First-principles data

Formula & Symmetry & System & experiment & Theory & Remark & Result \\
\hline
antifluorite lithia & - & - & - & GGA-PBEsol & - & Poisson's ratio (Hill average) 0.168; longitudinal speed of sound in a polycrystal 9.291 km/s; transverse speed of sound in a polycrystal 5.869 km/s; elastic Debye temperature 960.6 K \\
α′-Ag3In & Pm-3m & at 7.5 GPa & - & GGA-PBEsol & - & Poisson's ratio (Hill average) 0.384; longitudinal speed of sound in a polycrystal 4.224 km/s; transverse speed of sound in a polycrystal 1.833 km/s; elastic Debye temperature 241.3 K \\
γ-cuprous bromide & F-43m & under an applied pressure of 1 GPa & CuBr (F-43m) at ambient pressure: longitudinal speed of sound 3.33 km/s (single crystal, low temperature, resonant Brillouin scattering), Debye temperature 207 K (300 K) & GGA-PBEsol & - & Poisson's ratio (Hill average) 0.405; longitudinal speed of sound in a polycrystal 3.709 km/s; transverse speed of sound in a polycrystal 1.480 km/s; elastic Debye temperature 179.6 K \\
zinc-blende AlAs & F-43m & - & Poisson's ratio 0.27, longitudinal speed of sound 5.7 km/s (approximate, derived from GaAs/AlAs superlattice line frequencies with elastic model, along growth axis, Raman folded acoustic phonons), Debye temperature 417 K (sphalerite) & GGA-PBEsol & - & Poisson's ratio (Hill average) 0.270; longitudinal speed of sound in a polycrystal 5.814 km/s; transverse speed of sound in a polycrystal 3.266 km/s; elastic Debye temperature 380.9 K \\
rock-salt rubidium bromide & Fm-3m & under an applied pressure of 4.5 GPa & RbBr (rock salt, Fm-3m) at ambient pressure: Poisson's ratio 0.297 (single crystal, 300 K, Hill average of measured single-crystal constants, ultrasonic pulse) & GGA-PBEsol & - & Poisson's ratio (Hill average) 0.385 \\
AgI & F-43m & - & longitudinal speed of sound 2.28 km/s (B3, polycrystal), transverse speed of sound 0.86 km/s (B3, polycrystal), Debye temperature 134 K (zincblende); AgI (β, P63mc): Poisson's ratio 0.4 & GGA-PBEsol & - & Poisson's ratio (Hill average) 0.412; longitudinal speed of sound in a polycrystal 2.711 km/s; transverse speed of sound in a polycrystal 1.050 km/s; elastic Debye temperature 110.0 K \\
face-centered cubic barium metal & - & - & Ba (bcc, Im-3m): Poisson's ratio 0.28 & GGA-PBE & doubtful & Poisson's ratio (Hill average) 0.288 \\
CuIrMo2 & Pmm2 & - & - & GGA-PBEsol & - & Poisson's ratio (Hill average) 0.317; longitudinal speed of sound in a polycrystal 5.782 km/s; transverse speed of sound in a polycrystal 2.994 km/s; elastic Debye temperature 414.1 K \\
B1 magnesium selenide & - & - & - & GGA-PBEsol & - & Poisson's ratio (Hill average) 0.221; longitudinal speed of sound in a polycrystal 5.424 km/s; transverse speed of sound in a polycrystal 3.246 km/s; elastic Debye temperature 392.8 K \\
TaRuSb & F-43m & - & - & GGA-PBEsol & - & Poisson's ratio (Hill average) 0.328; longitudinal speed of sound in a polycrystal 5.027 km/s; transverse speed of sound in a polycrystal 2.543 km/s; elastic Debye temperature 317.3 K \\
ullmannite-type PdSbS & P213 & - & - & GGA-PBEsol & - & Poisson's ratio (Hill average) 0.338; longitudinal speed of sound in a polycrystal 4.621 km/s; transverse speed of sound in a polycrystal 2.288 km/s; elastic Debye temperature 284.1 K \\
W2AgPt & Pmm2 & - & - & r2SCAN meta-GGA & - & Poisson's ratio (Hill average) 0.351; longitudinal speed of sound in a polycrystal 4.599 km/s; transverse speed of sound in a polycrystal 2.202 km/s; elastic Debye temperature 294.7 K \\
B1 scandium mononitride & - & - & Debye temperature 721 K & GGA-PBE & - & Poisson's ratio (Hill average) 0.189; longitudinal speed of sound in a polycrystal 9.844 km/s; transverse speed of sound in a polycrystal 6.098 km/s; elastic Debye temperature 888.5 K \\
antifluorite disodium sulfide & Fm-3m & - & - & GGA-PBEsol & - & Poisson's ratio (Hill average) 0.243; longitudinal speed of sound in a polycrystal 5.353 km/s; transverse speed of sound in a polycrystal 3.118 km/s; elastic Debye temperature 362.3 K \\
C15 LaNi2 & - & - & - & DFT-LDA & - & Poisson's ratio (Hill average) 0.370; longitudinal speed of sound in a polycrystal 4.386 km/s; transverse speed of sound in a polycrystal 1.992 km/s; elastic Debye temperature 269.4 K \\
galena (lead sulphide) & Fm-3m & - & Poisson's ratio 0.28 (300 K, ultrasonic pulse-echo), longitudinal speed of sound 3460 m/s (NaCl type), transverse speed of sound 1900 m/s (300 K, ultrasonic pulse-echo), Debye temperature 227 K (200 K, calorimetric) & GGA-PBEsol & - & Poisson's ratio (Hill average) 0.268; longitudinal speed of sound in a polycrystal 3.668 km/s; transverse speed of sound in a polycrystal 2.067 km/s; elastic Debye temperature 231.9 K \\